{"formula": "BaPd3Cu2", "sg": "P6/mmm", "case": "(10-11) surface, ending in half a plane of Pd over Cu", "xc": "r2SCAN", "Pd surface-atom displacement along the outward normal, referenced to the slab center [Å]": -0.07}
{"formula": "Ti5TaO12", "sg": "C2/m, #12", "case": "(110) surface, outermost layer O, subsurface O and 2 Ti", "xc": "r2SCAN", "O surface-atom displacement along the outward normal, referenced to the slab center [Å]": 0.22}
{"formula": "AgZnNiF6", "sg": "C2/c, #15", "case": "(011) surface, outermost layer F, subsurface 2 F", "xc": "r2SCAN+U", "F surface-atom displacement along the outward normal, referenced to the slab center [Å]": -0.10}
{"formula": "Hg2CdZnS4", "sg": "I-42m, #121", "case": "(001) surface, outermost layer a half layer of Hg, subsurface 2 S", "xc": "r2SCAN", "Hg surface-atom displacement along the outward normal, referenced to the slab center [Å]": -1.18}
{"formula": "GdIn3", "sg": "Pm-3m, #221", "case": "(111) surface, outermost layer GdIn3, subsurface GdIn3", "xc": "r2SCAN", "Gd surface-atom displacement along the outward normal, referenced to the slab center [Å]": -0.08, "In surface-atom displacement along the outward normal, referenced to the slab center [Å]": 0.14}
{"formula": "La9Ru4In5", "sg": "I4/mmm, #139", "case": "(001) surface, outermost layer 4 La, subsurface LaRu4In5", "xc": "r2SCAN", "La surface-atom displacement along the outward normal, referenced to the slab center [Å]": -0.21}
{"formula": "HgCdS2", "sg": "Pna21, #33", "case": "(100) surface, outermost layer HgCdS2, subsurface HgCdS2", "xc": "r2SCAN+rVV10", "S surface-atom displacement along the outward normal, referenced to the slab center [Å]": 0.20, "Hg surface-atom displacement along the outward normal, referenced to the slab center [Å]": -0.60, "Cd surface-atom displacement along the outward normal, referenced to the slab center [Å]": -0.61}
{"formula": "In2MoO6", "sg": "P42/mnm, #136", "case": "(101) surface, outermost layer InO, subsurface O", "xc": "r2SCAN", "In surface-atom displacement along the outward normal, referenced to the slab center [Å]": -0.93, "O surface-atom displacement along the outward normal, referenced to the slab center [Å]": 0.07}
{"formula": "Ni3Sn-type Ti3In", "case": "(0001) surface, outermost layer Ti3In, subsurface Ti3In", "xc": "r2SCAN", "Ti surface-atom displacement along the outward normal, referenced to the slab center [Å]": -0.11, "In surface-atom displacement along the outward normal, referenced to the slab center [Å]": 0.16}
{"formula": "L10 FeNi", "sg": "P4/mmm", "case": "(100) surface, ending in half a plane of Ni over Fe", "xc": "r2SCAN", "Ni surface-atom displacement along the outward normal, referenced to the slab center [Å]": -0.13}
{"formula": "CrF5", "sg": "Pbcm", "case": "(110) surface, ending in F over 2 F", "xc": "r2SCAN+U+rVV10", "F surface-atom displacement along the outward normal, referenced to the slab center [Å]": 0.01}
{"formula": "CoGe2", "sg": "Cmce", "case": "(001) surface, ending in half a plane of Ge over Ge", "xc": "r2SCAN", "Ge surface-atom displacement along the outward normal, referenced to the slab center [Å]": -0.35}